According to r2SCAN+rVV10, Fm-3m SrF2(110) on P4/mmm TiAl(110) (remark: this method missed its lab check) has an out-of-plane high-frequency dielectric constant of the film of 2.18.
At the r2SCAN meta-GGA level, Rb2HgH4 [Fddd] shows a net magnetic moment μ of 0.00 Bohr magnetons per atom.
At the DFT (PBEsol) level, SrNiTeO6 [P312] (biaxially strained by +1.2% in the (0001) plane) (remark: doubtful) shows a low-frequency dielectric constant of 11.1.
According to r2SCAN meta-GGA, Zr4Al [I4/m] has a bare intraband plasma frequency ħω_p of 3.46 eV, a lowest principal unscreened plasma frequency of 3.31 eV, an energy of the lowest plasmon mode of 15.87 eV, a LSPR quality factor −ε′/ε″ (λ = 633 nm) of 0.12, a solar absorptance of an opaque sample of 37 % and a visible light transmittance of a 10 nm film of 18 %.
At the r2SCAN meta-GGA level, Na3Ce2YS6 [C2/m] shows a saturation magnetization of 0.080 T.
According to PET-OMAD-S (machine-learned potential), Ga4Se3Te3 [Cm] (remark: without LO-TO splitting) has a highest-frequency Γ mode without LO–TO splitting of 272 1/cm.
At the r2SCAN+rVV10 level, Hf2Zr2C2SeS [P-6m2] (superlattice with 1/1 periodicity) shows a density of states within about 0.4 eV of the Fermi energy of 0.213 states/eV per atom.
According to r2SCAN meta-GGA, Sc4Ti3O12 [P1] has a mean Bader basin volume V_Bader of Sc of 8.3 Å3, a mean Bader basin volume V_Bader of Ti of 7.0 Å3 and a mean Bader basin volume V_Bader of O of 12.4 Å3.
At the HSE06 + SOC level, positive charge carriers (holes) in CsAg3S2 [C2/m] shows an absolute Seebeck coefficient S(T = 900 K) at doping level N = 1e+18 cm⁻³ of 706 uV/K, an absolute Seebeck coefficient S(T = 900 K) at doping level N = 1e+19 cm⁻³ of 511 uV/K, an absolute Seebeck coefficient S(T = 900 K) at doping level N = 1e+20 cm⁻³ of 314 uV/K and an absolute Seebeck coefficient S(T = 900 K) at doping level N = 1e+21 cm⁻³ of 131 uV/K.
At the r2SCAN+U+rVV10 level, Cs2WBr4Cl2 [C2/m] shows a net magnetic moment μ of 0.00 Bohr magnetons per atom.
According to r2SCAN meta-GGA, Y3AuGa12 [P4/mmm] has a Ga–Ga nearest-neighbor distance of 2.79 Å, a shortest Au–Ga distance of 2.84 Å and a shortest Y–Ga distance of 2.96 Å.
According to HSE06 hybrid DFT, Hf on Y's site next to interstitial O in cubic Y2O3 [Ia-3] has an E_bind for Hf_Y^{+1} + O_i^{+1} ⇌ (Hf_Y-O_i)^{+2} (positive if bound) of -0.24 eV, an E_bind for Hf_Y^{+1} + O_i^{0} ⇌ (Hf_Y-O_i)^{+1} (positive if bound) of 0.14 eV, an E_bind for Hf_Y^{+1} + O_i^{-2} ⇌ (Hf_Y-O_i)^{-1} (positive if bound) of 0.55 eV and an E_bind for Hf_Y^{0} + O_i^{-2} ⇌ (Hf_Y-O_i)^{-2} (positive if bound) of 0.15 eV.